Simulation summary

crystal, space group, functional, phonon free energy F_ph(50 K) [meV atom⁻¹], phonon free energy F_ph(100 K) [meV atom⁻¹], phonon free energy F_ph(200 K) [meV atom⁻¹], phonon free energy F_ph(298 K) [meV atom⁻¹], phonon free energy F_ph(600 K) [meV atom⁻¹], phonon free energy F_ph(1000 K) [meV atom⁻¹]
InSrAsO, "P6₃mc, No. 186", DFT-r2SCAN, 34, 30, 10, -20, -153, -390
Ni₃Nb, "Pmmn, No. 59", DFT-r2SCAN, 36, 34, 19, -5, -124, -340
TmAgTe2, P-421m, r²SCAN+rVV10, 16, 7, -25, -69, -248, -546
GaNiAgF₆, "P3̄1c, No. 163", r²SCAN+U, 50, 47, 33, 11, -98, -299
Sn₂Pr₂O₇ pyrochlore, -, DFT-r2SCAN, 62, 60, 50, 33, -58, -234
Pt2In14Ga3O8F15, R-3, DFT-r2SCAN, 44, 41, 24, -1, -120, -335
Sr₆GeO₈, "Fm3̄m, No. 225", DFT-r2SCAN, 48, 46, 33, 12, -94, -292
ordered W₀.₇₅Mo₀.₂₅, "P4/mmm, No. 123", DFT-r2SCAN, 32, 29, 13, -15, -142, -369
francisite-type YCu₃O₈Se₂Cl, -, DFT-r2SCAN, 61, 59, 46, 26, -73, -260
Zn(NO3)2, Pa-3, DFT-r2SCAN, 104, 102, 91, 75, -6, -161
elpasolite InNaCs₂F₆, -, DFT-r2SCAN, 36, 32, 13, -16, -147, -379
NdCsTe₂, "R3̄m, No. 166", r²SCAN+rVV10, 14, 4, -30, -76, -262, -569
Bi₂La₄O₉, "P1, No. 1", DFT-r2SCAN, 46, 43, 28, 3, -112, -322
Sr2ZnP2, Ibam, r²SCAN+rVV10, 30, 26, 6, -24, -161, -402
AlOCl, Pca21, r²SCAN+rVV10, 70, 68, 56, 37, -56, -234
WBaTeO₅F₂, "P2₁/c, No. 14", DFT-r2SCAN, 60, 57, 44, 22, -81, -274
RuOF, "P4₂/m, No. 84", DFT-r2SCAN, 67, 65, 57, 42, -42, -208
Ca₆N₂Te₃, "R3̄c, No. 167", r²SCAN+rVV10, 36, 33, 15, -13, -141, -369
CdLiPO₄, "Pna2₁, No. 33", DFT-r2SCAN, 81, 79, 70, 54, -28, -190
CdMg₂O₃, "P3̄m1, No. 164", DFT-r2SCAN, 61, 60, 53, 37, -47, -215
MgFeSiO4, Pnma, r²SCAN+U, 82, 81, 75, 62, -10, -158
Ba4Gd2Cd3S10, Cmc21, r²SCAN+rVV10, 28, 23, 2, -31, -175, -425
CaB4S7, Pmn21, DFT-r2SCAN, 72, 71, 63, 47, -34, -197
Al₂InN₃, "Cmc2₁, No. 36", DFT-r2SCAN, 86, 85, 80, 68, 2, -139
Cd2ZrF8·6H2O, C2/c, r²SCAN+rVV10, 164, 163, 155, 141, 71, -67
TiCuF₆, "P1̄, No. 2", DFT-r2SCAN, 54, 52, 40, 19, -83, -275
CrInF₄, "C2/m, No. 12", r²SCAN+U+rVV10, 50, 46, 31, 7, -106, -312
rhombohedral Ca3SiO5, R3m, DFT-r2SCAN, 71, 70, 62, 46, -37, -202
UY₆O₁₂, "R3̄, No. 148", DFT-r2SCAN, 60, 58, 49, 31, -59, -236
BaNiSe₂O₈, "R3̄, No. 148", r²SCAN+U, 70, 68, 57, 38, -54, -230
NiCaLiF₆, "P3̄1c, No. 163", r²SCAN+U, 53, 52, 41, 22, -76, -262
LiTcO₄·3H₂O, "P6₃mc, No. 186", r²SCAN+rVV10, 169, 167, 159, 146, 77, -59